Simulation summary

Task: estimate the r2SCAN+rVV10 result for Ag2MgGeSe4 in I-4.
Answer: rigidity modulus 12.1 GPa, Young's modulus E 33.6 GPa, Poisson's ratio ν 0.39, theoretical density 5.13 g/cm3, B 52.4 GPa and A_U 0.72

Task: estimate the r2SCAN result for La2Mg4NiIr in Amm2.
Answer: rigidity modulus 24.3 GPa, Young's modulus E 64.2 GPa, Poisson's ratio ν 0.32, theoretical density 5.74 g/cm3, B 58.3 GPa and A_U 2.2

Task: estimate the r2SCAN result for NaYSiO4 in Pnma.
Answer: rigidity modulus 53.6 GPa, Young's modulus E 137 GPa, Poisson's ratio ν 0.28, theoretical density 3.70 g/cm3, B 104 GPa and A_U 0.02

Q: What does r2SCAN give for Hf2Co6B in Fm-3m?
A: The rigidity modulus is 100 GPa and the Young's modulus E is 260 GPa.